DFT results

Crystal; Symmetry; Theory; Result
Sr3AgIn3; C2/m; r2SCAN; "energy above hull 37 meV/atom; cohesive energy 2.69 eV/atom; states at Fermi level 0.63 per eV per atom; unenhanced Sommerfeld coefficient 10.29 mJ/(mol K²); density 5.26 g/cm³"
Cr2NiIr; P4/mmm; r2SCAN; "energy above hull 0.0 meV/atom; cohesive energy 4.83 eV/atom; states at Fermi level 0.72 per eV per atom; unenhanced Sommerfeld coefficient 6.80 mJ/(mol K²); density 11.72 g/cm³; formation energy with spin-orbit coupling -0.139 eV/atom"